At the r2SCAN level, LaTiCu2Ga in I-4m2 shows a D_calc of 6.862 g cm⁻³, an average nearest-neighbor distance ⟨d_NN⟩ of 2.651 Å, an a of 4.058 Å, a unit-cell parameter c of 11.27 Å and a Cu-site bond length averaged over the 5 nearest neighbours of 2.552 Å.

According to r2SCAN, Cu1 Si4 Zr2 in Cmcm has an elastic stiffness constant C44 of 117 GPa, an elastic stiffness constant C55 of 123 GPa and an elastic stiffness constant C66 of 117 GPa.

According to r2SCAN, B1 Ca2 N2 in I4/mmm has an electronic DOS at the Fermi energy of 0.31 per eV per atom.

At the r²SCAN+U level, Al1 Np1 O3 in R-3c shows an aluminum 3p occupation number per atom of 0.6, a centroid of the occupied Al 3p PDOS (E_VBM = 0) of -6.34 eV, a neptunium 6d occupation number per atom of 1.1, a centroid of the occupied Np 6d PDOS (E_VBM = 0) of -5.06 eV, a neptunium 5f occupation number per atom of 4.2 and a centroid of the occupied Np 5f PDOS (E_VBM = 0) of -0.28 eV.

At the r2SCAN level, the (131) surface of Ti4Ta2C5 in C2/m (ending in Ti4Ta2C5 over Ti4Ta2C5) shows a mean in-plane tensile surface stress of 3.7 N/m.

According to r2SCAN, La2WO6 in C2/c has an elastic stiffness constant C44 of 50.2 GPa, an elastic stiffness constant C55 of 58.3 GPa, an elastic stiffness constant C66 of 37.6 GPa, an elastic stiffness constant C15 of 7.4 GPa, an elastic stiffness constant C25 of 7.1 GPa and an elastic stiffness constant C35 of 8.9 GPa.

At the r2SCAN level, Cd2 Hg1 S4 Zn1 in R3m shows a computed direct band gap of 0.966 eV.

According to r²SCAN+rVV10, Bi1 Sb1 Se3 in Pnma (300 K) has a v_median of heat carriers along the axis of smallest κ of 0.73 km/s and a median relaxation time τ of the heat carriers in the most thermally resistive direction of 17 ps.

At the HSE06 with spin–orbit coupling level, holes in Ag2 Ge1 S4 Zn1 in Pmn21 shows a S at carrier concentration 1e+18 cm⁻³ and T = 600 K of 635 μV/K, a S at carrier concentration 1e+19 cm⁻³ and T = 600 K of 438 μV/K, a S at carrier concentration 1e+20 cm⁻³ and T = 600 K of 250 μV/K and a S at carrier concentration 1e+21 cm⁻³ and T = 600 K of 108 μV/K.

According to HSE06, an yttrium-for-scandium substitution (YSc) in a-Sc2O3 (remark: this method failed its lab check; a learned potential made the glass; the carrier often lies away from the defect) has a σ of ε(+1/0) − E_VBM over sites of 0.16 eV and a σ of ε(0/-1) − E_VBM over sites of 0.20 eV.

At the HSE06 level, a zinc-for-gallium substitution (Zn_Ga) in Ga2 Rh3 V1 in P4/mmm (1-in-8 replacement) shows a near-Fermi-level density of states (DOS, window half-width ≈ 0.4 eV) of 0.396 states/eV per atom.

At the r²SCAN+rVV10 level, La1 P2 V1 in Cm shows a D_calc of 5.02 g cm⁻³, an energy above the convex hull of competing phases of 72 meV/atom, an atomization energy per atom of 5.37 eV/atom and a density of states at the Fermi level of 0.19 per eV per atom.

At the r²SCAN+rVV10 level, RbKNa2S2 in P4mm shows an average on-site force constant of Rb of 35 N/m, an average on-site force constant of K of 24 N/m, an average on-site force constant of Na of 49 N/m and an average on-site force constant of S of 61 N/m.

At the r²SCAN+D3(BJ) level, Br1 C1 N1 in Pmmn shows a formation energy from the elements of 0.4 eV/atom. As measured, Br1 C1 N1 (Pmmn) has a formation enthalpy of 33.58 kcal/mol (298 K).

At the r2SCAN level, Mn1 Si2 in I4/mcm shows a lowest zone-center optical phonon frequency (negative if imaginary) of 122.5 cm-1.

According to r²SCAN with HSE06 band edges, Al on Zn's site in LiNbO3-type ZnSnO3 in R3c (in the growth that favours it most) (remark: further charges may be stable) has a formation energy (charge +1, Fermi level at VBM) of -2.67 eV.